Ge/InxGa1−xAs (x = 0.125) heterojunction, (110) orientation, at the in-plane lattice constant of Ge by HSE06 + spin-orbit coupling (remark: this method failed a lab check: barrier for electrons) -> conduction-band offset (In0.125Ga0.875As minus Ge) -0.104 eV
CSbSc3 (Pm-3m) by r2SCAN -> calculated band-gap energy (incl. SOC) 0.00 eV
Cl6CsHoPb (P312) by r2SCAN+rVV10 shifted to the HSE06 gap -> long-wavelength refractive index 1.72, electronic part of the relative permittivity (εel) 2.95, index of refraction at 589 nm 1.75, Δn (long-wavelength limit) 0.036, Δn at 589 nm 0.041, νd 29
CdCu2GeSSe3 (Cm) by r2SCAN -> implicit (volume expansion) part of the temperature derivative of the energy gap at room temperature -0.10 meV/K, lattice expansion contribution to the zero-point renormalization of the band gap -18 meV, ΔEg(300 K) from thermal expansion (incl. zero-point) -36 meV
AsPU(100) surface (P4/nmm), top layer AsPU, then AsPU by r2SCAN -> specific surface energy 1.4 J/m²
Ba2F2O2Pt (I4/mmm), -1.2% biaxial strain in the (110) plane by LDA -> D(E) averaged from about 0.2 eV below to about 0.2 eV above EF 0.466 states/eV per atom
As4Ca3Ga2 (C2/c) by r2SCAN -> average Bader volume of Ca 14.7 Å³, average Bader volume of Ga 16.1 Å³, average Bader volume of As 35.5 Å³
TaRhP (Pnma), (010) surface, 3.7 Å film by r2SCAN+SOC (remark: doubtful: it includes the strain energy of another functional's geometry) -> specific surface energy 2.1 J/m²
B4NbU (P6/mmm) by r2SCAN -> Bader partial charge averaged over U sites 1.18 e, Bader partial charge averaged over Nb sites 1.47 e, Bader partial charge averaged over B sites -0.66 e
corundum-type Mg4Nb2O9, electrons in the conduction band by HSE06 + spin-orbit coupling -> Seebeck coefficient (1e+18 cm⁻³ doping, 300 K) -547 μV K⁻¹
La2O7Pb4 (P-1) by r2SCAN with independent particles and HSE06's gap -> νd 15.1, spread of the absorption onset energy E_onset between polarisations 0.14 eV, high-frequency dielectric constant ε∞ in the independent-particle approximation 4.56, theoretical maximum solar cell efficiency for a film 500 nm thick 1.2 %, α at λ = 589 nm 0.00 per μm
BiIn (P4/mmm), at 1 GPa by BLYP -> calculated band gap 0.0 eV